DFT results

With r2SCAN+rVV10, we obtain for BiSn2Cl7 (C2/c) an energy above the convex hull of 56 meV atom⁻¹, a cohesive energy of 3.03 eV/atom, a mass per unit volume of 4.13 g/cm^3 and a SOC-corrected formation energy of -1.121 eV/atom.
With r²SCAN, we obtain for the Lu2Mn2Si2C (001) surface (C2/m, #12) a surface energy σ of 1.4 J m-2.
Calculations on RbNaAsH (P3m1, #156) with r2SCAN+rVV10 yield an energy above the convex hull of 2 meV atom⁻¹, a cohesive energy of 2.29 eV/atom and a mass per unit volume of 2.96 g/cm^3.
Calculations on CaSn3 (Pm-3m, #221) with LDA yield a magnetic moment of 0.0 Bohr magnetons per atom.
Calculations on CaCoP2O7 (P-1) with r2SCAN+U yield an rms displacement of P along the a axis at 298 K of 0.075 angstrom, a r.m.s. amplitude of vibration of phosphorus parallel to the b axis at 298 K of 0.068 angstrom, a 298 K rms displacement ⟨u_c²⟩^(1/2) of phosphorus atoms of 0.070 angstrom, an rms displacement of O along the a axis at 298 K of 0.100 angstrom, a r.m.s. amplitude of vibration of oxygen parallel to the b axis at 298 K of 0.089 angstrom and a 298 K rms displacement ⟨u_c²⟩^(1/2) of oxygen atoms of 0.092 angstrom.
With r²SCAN, we obtain for Y2FePt9 (P4/mmm, #123) a m(Fe) of 3.64 μB.
Calculations on Mn2VSi (Fm-3m) with r²SCAN yield a ħω_p of 3.18 eV, a √⟨v_F²⟩ of 3.14 ×10⁵ m/s, an electrical resistivity times electron MFP of 15.7 ×10⁻¹⁶ Ω m² and a degree of transport spin polarisation of -100 %.
Calculations on the Gd2OS2 (110) surface (P2_1/c, #14) (10.6 Å film) with GGA-PBEsol yield a magnetic moment of 2.8 Bohr magnetons per atom.
With r²SCAN, we obtain for MgPa4O10 (I4/m, #87) a vibrational Helmholtz free energy at 50 K of 53 meV atom⁻¹, a vibrational Helmholtz free energy at 100 K of 51 meV atom⁻¹, a vibrational Helmholtz free energy at 200 K of 40 meV atom⁻¹, a vibrational Helmholtz free energy at 298 K of 21 meV atom⁻¹, a vibrational Helmholtz free energy at 600 K of -78 meV atom⁻¹ and a vibrational Helmholtz free energy at 1000 K of -266 meV atom⁻¹.
Calculations on Ba2AgZn4Si3 (P-4m2, #115) with r²SCAN yield a density of electronic states at εF of 0.32 per eV per atom.
With DD-RSH-CAM, we obtain for F on O's site in NiAs-type BaO (P63/mmc) (remark: further charges may be stable) a (+1/0) donor level above the valence band of 4.93 eV and a (+1/0) donor level below the conduction band of 0.02 eV.
With r2SCAN+rVV10, we obtain for MgGeSb2 (I-42d) an energy separation between the two highest valence bands of 0.13 eV.